Simulation summary

compound  space group  functional  result  lab value
monoclinic Ba₂GaAl₂  C2/m  r2SCAN meta-GGA  ħω_p 2.03 eV; RMS Fermi velocity 2.94 ×10⁵ m/s; ρ0 × λ 37.2 ×10⁻¹⁶ Ω m²; plasma frequency along the direction where it is lowest 1.13 eV; maximum plasma frequency 2.74 eV; electrical resistivity times electron mean free path (ρ·λ) for transport along the best axis 21.8 ×10⁻¹⁶ Ω m²  -
tetragonal VCrPd₄  P4/mmm  r2SCAN meta-GGA  ħω_p 4.00 eV; RMS Fermi velocity 2.85 ×10⁵ m/s; plasma frequency along the direction where it is lowest 2.79 eV; maximum plasma frequency 4.48 eV  -
La4RuPd  C2/c  r2SCAN meta-GGA  ħω_p 2.02 eV; RMS Fermi velocity 2.25 ×10⁵ m/s; ρ0 × λ 29.5 ×10⁻¹⁶ Ω m²; plasma frequency along the direction where it is lowest 1.86 eV; maximum plasma frequency 2.20 eV; electrical resistivity times electron mean free path (ρ·λ) for transport along the best axis 25.7 ×10⁻¹⁶ Ω m²  -
hexagonal SrAg₅  P6/mmm  r2SCAN meta-GGA  ħω_p 6.47 eV; RMS Fermi velocity 9.84 ×10⁵ m/s; ρ0 × λ 12.1 ×10⁻¹⁶ Ω m²; plasma frequency along the direction where it is lowest 5.54 eV; maximum plasma frequency 8.03 eV; electrical resistivity times electron mean free path (ρ·λ) for transport along the best axis 8.45 ×10⁻¹⁶ Ω m²  -
Th3In5  Cmcm  r2SCAN meta-GGA  ħω_p 2.50 eV; RMS Fermi velocity 3.67 ×10⁵ m/s; ρ0 × λ 31.0 ×10⁻¹⁶ Ω m²; plasma frequency along the direction where it is lowest 2.27 eV; maximum plasma frequency 2.89 eV; electrical resistivity times electron mean free path (ρ·λ) for transport along the best axis 23.9 ×10⁻¹⁶ Ω m²  -
orthorhombic NbSe₃  Cmcm  r²SCAN+rVV10  ħω_p 4.50 eV; RMS Fermi velocity 7.69 ×10⁵ m/s; ρ0 × λ 21.4 ×10⁻¹⁶ Ω m²; plasma frequency along the direction where it is lowest 1.71 eV; maximum plasma frequency 6.90 eV; electrical resistivity times electron mean free path (ρ·λ) for transport along the best axis 11.4 ×10⁻¹⁶ Ω m²  NbSe3 (P21/m): plasma energy = 1.15 eV (along chain direction)
orthorhombic Ca₃Cu₂Sn₃  Cmcm  r2SCAN meta-GGA  ħω_p 3.48 eV; RMS Fermi velocity 5.67 ×10⁵ m/s; ρ0 × λ 23.9 ×10⁻¹⁶ Ω m²; plasma frequency along the direction where it is lowest 2.79 eV; maximum plasma frequency 4.27 eV; electrical resistivity times electron mean free path (ρ·λ) for transport along the best axis 15.2 ×10⁻¹⁶ Ω m²  -
Sc2Fe2In  C2/m  r2SCAN meta-GGA  ħω_p 2.21 eV; RMS Fermi velocity 2.07 ×10⁵ m/s; ρ0 × λ 23.8 ×10⁻¹⁶ Ω m²; plasma frequency along the direction where it is lowest 1.89 eV; maximum plasma frequency 2.66 eV; electrical resistivity times electron mean free path (ρ·λ) for transport along the best axis 17.1 ×10⁻¹⁶ Ω m²  -
orthorhombic Mg₄NiIn  Immm  r2SCAN meta-GGA  ħω_p 4.46 eV; RMS Fermi velocity 7.22 ×10⁵ m/s; ρ0 × λ 19.4 ×10⁻¹⁶ Ω m²; plasma frequency along the direction where it is lowest 3.97 eV; maximum plasma frequency 4.82 eV; electrical resistivity times electron mean free path (ρ·λ) for transport along the best axis 16.5 ×10⁻¹⁶ Ω m²  -
orthorhombic Zr₆CoZn₅  Immm  r2SCAN meta-GGA  ħω_p 2.33 eV; RMS Fermi velocity 2.66 ×10⁵ m/s; ρ0 × λ 25.4 ×10⁻¹⁶ Ω m²; plasma frequency along the direction where it is lowest 2.12 eV; maximum plasma frequency 2.46 eV; electrical resistivity times electron mean free path (ρ·λ) for transport along the best axis 22.5 ×10⁻¹⁶ Ω m²  -
monoclinic Pu₃Au₄Zn₂  C2/m  r2SCAN meta-GGA  ħω_p 1.96 eV; RMS Fermi velocity 2.25 ×10⁵ m/s; ρ0 × λ 32.6 ×10⁻¹⁶ Ω m²; plasma frequency along the direction where it is lowest 1.70 eV; maximum plasma frequency 2.15 eV; electrical resistivity times electron mean free path (ρ·λ) for transport along the best axis 29.5 ×10⁻¹⁶ Ω m²  -
orthorhombic Pt₂ZrSi  Cmcm  r2SCAN meta-GGA  ħω_p 3.53 eV; RMS Fermi velocity 4.51 ×10⁵ m/s; ρ0 × λ 18.9 ×10⁻¹⁶ Ω m²; plasma frequency along the direction where it is lowest 2.43 eV; maximum plasma frequency 4.31 eV; electrical resistivity times electron mean free path (ρ·λ) for transport along the best axis 12.4 ×10⁻¹⁶ Ω m²  -
Sc2ZrZn8  Immm  r2SCAN meta-GGA  ħω_p 3.56 eV; RMS Fermi velocity 3.94 ×10⁵ m/s; ρ0 × λ 16.8 ×10⁻¹⁶ Ω m²; plasma frequency along the direction where it is lowest 2.87 eV; maximum plasma frequency 4.04 eV; electrical resistivity times electron mean free path (ρ·λ) for transport along the best axis 13.4 ×10⁻¹⁶ Ω m²  -
rhombohedral Ti₂V₃Cr  R3̄m  r2SCAN meta-GGA  ħω_p 3.24 eV; RMS Fermi velocity 1.95 ×10⁵ m/s; ρ0 × λ 11.4 ×10⁻¹⁶ Ω m²; plasma frequency along the direction where it is lowest 3.14 eV; maximum plasma frequency 3.29 eV; electrical resistivity times electron mean free path (ρ·λ) for transport along the best axis 10.8 ×10⁻¹⁶ Ω m²  -
orthorhombic NbW₂B₄  Immm  r2SCAN meta-GGA  ħω_p 6.20 eV; RMS Fermi velocity 6.91 ×10⁵ m/s; ρ0 × λ 9.40 ×10⁻¹⁶ Ω m²; plasma frequency along the direction where it is lowest 5.82 eV; maximum plasma frequency 6.45 eV; electrical resistivity times electron mean free path (ρ·λ) for transport along the best axis 8.79 ×10⁻¹⁶ Ω m²  -
tetragonal BaMg₂PtSi  I4mm  r2SCAN meta-GGA  ħω_p 3.95 eV; RMS Fermi velocity 5.95 ×10⁵ m/s; ρ0 × λ 22.0 ×10⁻¹⁶ Ω m²; plasma frequency along the direction where it is lowest 2.95 eV; maximum plasma frequency 5.44 eV; electrical resistivity times electron mean free path (ρ·λ) for transport along the best axis 13.9 ×10⁻¹⁶ Ω m²  -
monoclinic La₈CuAu₂  C2/m  r2SCAN meta-GGA  ħω_p 2.45 eV; RMS Fermi velocity 2.78 ×10⁵ m/s; ρ0 × λ 24.5 ×10⁻¹⁶ Ω m²; plasma frequency along the direction where it is lowest 2.23 eV; maximum plasma frequency 2.70 eV; electrical resistivity times electron mean free path (ρ·λ) for transport along the best axis 21.4 ×10⁻¹⁶ Ω m²  -
rhombohedral Ca₂Cu₅Al₁₂  R3̄m  r2SCAN meta-GGA  ħω_p 4.26 eV; RMS Fermi velocity 6.09 ×10⁵ m/s; ρ0 × λ 17.9 ×10⁻¹⁶ Ω m²; plasma frequency along the direction where it is lowest 3.51 eV; maximum plasma frequency 5.47 eV; electrical resistivity times electron mean free path (ρ·λ) for transport along the best axis 11.9 ×10⁻¹⁶ Ω m²  -
monoclinic W₄Cr₂Al₃C₃  C2/c  r2SCAN meta-GGA  ħω_p 2.47 eV; RMS Fermi velocity 2.74 ×10⁵ m/s; ρ0 × λ 24.6 ×10⁻¹⁶ Ω m²; plasma frequency along the direction where it is lowest 1.85 eV; maximum plasma frequency 2.82 eV; electrical resistivity times electron mean free path (ρ·λ) for transport along the best axis 20.2 ×10⁻¹⁶ Ω m²  -
cubic UPb₃  Pm3̄m  r2SCAN meta-GGA  ħω_p 5.23 eV; RMS Fermi velocity 7.11 ×10⁵ m/s; ρ0 × λ 14.0 ×10⁻¹⁶ Ω m²  -
tetragonal Fe₄Zn₃  I4/mmm  r2SCAN meta-GGA  ħω_p 4.45 eV; RMS Fermi velocity 4.17 ×10⁵ m/s; ρ0 × λ 11.5 ×10⁻¹⁶ Ω m²; plasma frequency along the direction where it is lowest 2.10 eV; maximum plasma frequency 5.25 eV; electrical resistivity times electron mean free path (ρ·λ) for transport along the best axis 8.38 ×10⁻¹⁶ Ω m²  -
hexagonal Mg₄Ni₂GaAl  P6̄m2  r2SCAN meta-GGA  ħω_p 5.14 eV; RMS Fermi velocity 7.11 ×10⁵ m/s; ρ0 × λ 14.5 ×10⁻¹⁶ Ω m²; plasma frequency along the direction where it is lowest 2.68 eV; maximum plasma frequency 6.00 eV; electrical resistivity times electron mean free path (ρ·λ) for transport along the best axis 11.2 ×10⁻¹⁶ Ω m²  -
VNi6Pt5  Immm  r2SCAN meta-GGA  ħω_p 3.99 eV; RMS Fermi velocity 2.78 ×10⁵ m/s; ρ0 × λ 10.3 ×10⁻¹⁶ Ω m²; plasma frequency along the direction where it is lowest 3.97 eV; maximum plasma frequency 4.01 eV; electrical resistivity times electron mean free path (ρ·λ) for transport along the best axis 10.0 ×10⁻¹⁶ Ω m²  -
orthorhombic Y₂AlS  Cmcm  r2SCAN meta-GGA  ħω_p 3.12 eV; RMS Fermi velocity 4.07 ×10⁵ m/s; ρ0 × λ 22.2 ×10⁻¹⁶ Ω m²; plasma frequency along the direction where it is lowest 2.46 eV; maximum plasma frequency 3.61 eV; electrical resistivity times electron mean free path (ρ·λ) for transport along the best axis 17.5 ×10⁻¹⁶ Ω m²  -